Simulation summary

Task: estimate the GGA-PBEsol result for CaMg$_2$H$_6$ [P4/mmm] (+2.4% biaxial strain in the (110) plane).
Answer: E(ε) − E(0) 4.273 meV per atom and half-trace of the in-plane stress tensor (compression negative) 2.378 GPa

Task: estimate the r²SCAN result for Ba$_2$Ag$_5$Al$_4$Ge [Amm2].
Answer: CIELAB lightness L* 79, color coordinate a* 1, yellowness (b*) -3 and chroma C* 3

Task: estimate the r2SCAN + SOC result for electrons in the conduction band of Li$_2$SrSiO$_4$ (lithium strontium orthosilicate) [P3$_1$21].
Answer: (PF/τ)_max (300 K) 3.4 ×10¹⁰ W/(m K² s), (PF/τ)_max (600 K) 9.4 ×10¹⁰ W/(m K² s) and (PF/τ)_max (900 K) 16 ×10¹⁰ W/(m K² s)

Q: What does HSE06, as a correction to r2SCAN+rVV10 give for the (110) face of Li$_2$SnTeO$_6$ [Pnn2] (remark: from the mean of two faces 0.4 eV apart)?
A: The surface HSE06 ionisation potential (IP) is 7.92 eV and the E$_{vac}$ − E$_C$ (HSE06) is 3.37 eV.

Q: What does r2SCAN+rVV10 give for amorphous 59.7ZrO$_2$·29.8HfO$_2$·10.5Al$_2$O$_3$ (remark: a learned potential made the glass)?
A: The mean Born charge of Al is 3.07 e, the mean Born charge of Hf is 4.93 e, the mean Born charge of O is -2.44 e and the mean Born charge of Zr is 5.08 e.

Task: estimate the r2SCAN+U result for Sr$_3$Y$_2$BiCu$_3$FeO$_{12}$ [Amm2].
Answer: net spin moment 0.2 Bohr magnetons per atom

Task: estimate the r2SCAN+rVV10 and r2SCAN result for AgCd$_2$GaSe$_2$S$_2$ [Cm] (remark: signs depend on the cell's orientation).
Answer: piezo constant e31 -0.25 C m⁻², piezo constant e32 -0.14 C m⁻², piezo constant e33 0.26 C m⁻² and piezo constant e35 -0.07 C m⁻²

Task: estimate the r2SCAN+rVV10 result for CdSb$_2$ [I4$_1$22].
Answer: crystallographic density D$_x$ 6.27 g/cc, energy above the convex hull of competing phases 20 meV per atom and energy of cohesion 2.34 eV/atom

Task: estimate the HSE result for a missing hafnium atom next to a silicon-on-hafnium substitution in m-hafnium oxide (remark: the host may rearrange around Si_Hf–v_Hf(0); Si_Hf–v_Hf can rearrange into a lower defect; the host may rearrange around v_Hf(0)).
Answer: complex binding energy (positive if bound) for ($\mathrm{Si_{Hf}}$-$\mathrm{V_{Hf}}$)$^{0}$ from $\mathrm{Si_{Hf}}^{0}$ + $\mathrm{V_{Hf}}^{0}$ 1.03 eV

Q: What does r2SCAN+rVV10 give for LiTl$_2$CuS$_2$ [Ibam]?
A: The principal component of the electric field gradient at the copper site is -0.48 ×10²¹ V/m², the EFG asymmetry (Cu) is 0.17, the size of the Cu NMR quadrupolar coupling C$_Q$ is 2.56 MHz, the frequency of the uppermost Cu NQR line is 1.29 MHz, the principal component of the electric field gradient at the sulfur site is -4.30 ×10²¹ V/m² and the EFG asymmetry (S) is 0.69.

Task: estimate the r²SCAN result for ScHf$_3$Fe$_4$ [R$\bar{3}$m].
Answer: average Bader charge of Sc 1.44 e, average Bader charge of Hf 1.29 e and average Bader charge of Fe -1.33 e

Q: What does r2SCAN+rVV10 give for C$_{15}$H$_{17}$N$_3$O$_4$ [P$\bar{1}$]?
A: The NN H–N separation is 1.02 Å, the NN H–O separation is 1.03 Å, the NN C–H separation is 1.08 Å, the NN C–O separation is 1.23 Å, the NN C–N separation is 1.32 Å and the distance between nearest carbon atoms is 1.34 Å.

Q: What does r²SCAN give for the (10$\bar{1}$2) face of NiCuSb$_2$ [P$\bar{3}$m1] (no spin)?
A: The specific surface energy is 0.8 J m⁻².

Q: What does r²SCAN give for NaAlS$_2$ [R$\bar{3}$m] (on the lattice of AgAlS2)?
A: The electron band mass is 0.32 m_0.

Q: What does GGA-PBEsol give for Co$_5$As [Cmmm]?
A: The volume is 11 A^3/atom.

Q: What does r²SCAN give for AuSn$_2$ [I4/mcm]?
A: The imaginary part of the interband dielectric function at 0.5 eV is 85, the imaginary part of the interband dielectric function at 0.75 eV is 80, the imaginary part of the interband dielectric function at 1 eV is 67, the imaginary part of the interband dielectric function at 1.25 eV is 53, the imaginary part of the interband dielectric function at 1.5 eV is 49 and the imaginary part of the interband dielectric function at 2 eV is 30.